Simulation summary

When rhombohedral MgVSe₂ in R3̄m is calculated with DFT (r2SCAN), the volume of the unit cell (hexagonal axes, 12 atoms) is 235.9 Å³.
When trigonal Cd₂STe in P3m1 is calculated with PET-OMat-S+D3(BJ) (machine-learned potential), the unit cell volume (4 atoms) is 119.0 Å³.
When orthorhombic Ho₂CrO₂S₄ in Immm is calculated with r2SCAN+rVV10, the volume of the conventional unit cell is 345.1 Å³ and the number of formula units Z is 2.
We ran r2SCAN+rVV10 on cubic KAcS₂ in Fd3̄m and found that its conventional cell volume is 1955 Å³ and its number of atoms in the cell is 64.
When rhombohedral Ca₂Ga₂As in R3̄m is calculated with DFT (r2SCAN), the cell volume (hexagonal axes, Z = 6) is 704.1 Å³ and the volume per atom is 23.47 Å³.
We ran DFT (r2SCAN) on cubic WZn₁₂ in Im3̄ and found that its unit cell volume is 394.5 Å³ and its number of atoms in the cell is 26.
We ran r2SCANh on Zr2SnC MAX phase in P63/mmc and found that its unit cell volume (8 atoms) is 143.7 Å³ and its volume per atom is 17.96 Å³.
We ran DFT-PBEsol on tetragonal MgAu₂SiSe₄ in I4̄2m and found that its volume of the unit cell is 392.3 Å³ and its number of atoms in the cell is 16.
When Ti2VMo2 in R-3m is calculated with DFT (r2SCAN), the unit cell volume (hexagonal axes, Z = 3) is 231.2 Å³.
We ran DFT (r2SCAN) on rhombohedral Sc₃AlN₄ in R3̄m and found that its volume of the conventional unit cell (hexagonal axes) is 254.3 Å³ and its number of formula units Z is 3.
We ran DFT (r2SCAN) on orthorhombic Co₃B₂ in Pmn2₁ and found that its cell volume (Z = 16) is 663.2 Å³.
We ran DFT-PBE on Co3NiSi4 in P21 and found that its unit cell volume is 177.1 Å³ and its number of formula units Z is 2.
We ran SevenNet-l3i5 (machine-learned potential) on rhombohedral Ti₈SiC₃ in R3̄m and found that its unit cell volume (hexagonal axes) is 555.7 Å³ and its number of formula units Z is 3.
When orthorhombic CuSbS₂ in Pnma is calculated with DFT-PBEsol, the volume of the conventional unit cell (16 atoms) is 320.0 Å³.
We ran DFT (r2SCAN) on tetragonal U₂Co₂Al in P4/mbm and found that its unit cell volume is 171.7 Å³, its number of atoms in the cell is 10 and its volume per atom is 17.17 Å³.
We ran DFT-PBEsol on hexagonal Ti₂Hf₃CN₄ in P6̄m2 and found that its unit cell volume (Z = 1) is 111.0 Å³.